Simulation summary

| formula | space group | system | functional | remark | calculated bandgap energy [eV] |
|---|---|---|---|---|---|
| TiSiC2 | R3m | at 3 GPa | HSEsol | - | 2.07 |
| Ba7Ta2Nb4O21 | R-3m | - | DFT-HSE06 | - | 0.00 |
| NaLi6Pb8Cl24 | P-1 | - | HSEsol | - | 2.06 |
| NiCo2AsO6 | R3 | - | DFT-HSE06 | - | 4.00 |
| SrAgGa2 | Cmcm | - | DFT-r2SCAN | - | 0.00 |
| UPb2TeO8 (001) | P21/c | film thickness 11.9 Å | DFT-HSE06 | - | 3.64 |
| FeMnO3 | R-3 | - | DFT-HSE06 | doubtful: the run may have ended in a false, metastable or unconverged electronic or spin state | 0.00 |
| Mg2ScPd (110) | F-43m | film thickness 7.1 Å | DFT-HSE06 | - | 0.00 |
| Y2LuF3Br6 | C2/m | - | HSE06+D3(BJ) | - | 4.78 |
| Ac(CN2)Cl | P21/m | - | DFT-HSE06 | - | 5.05 |
| Hf2ZrN4 | Cmcm | - | GW (G₀W₀@HSE06) | - | 0.90 |
| SrRh4In2Ge4 | I-42m | - | DFT-HSE06 | - | 0.00 |